Simulation summary

Q: What does r2SCAN+rVV10 give for orthorhombic AgBiSe3 (silver bismuth selenide) (No. 63)?
A: The orbital-resolved DOS at EF for Ag 4d (eV⁻¹ per Ag atom) is 0.036, the orbital-resolved DOS at EF for Bi 6s (eV⁻¹ per Bi atom) is 0.00, the orbital-resolved DOS at EF for Bi 6p (eV⁻¹ per Bi atom) is 0.044 and the orbital-resolved DOS at EF for Se 4p (eV⁻¹ per Se atom) is 0.084.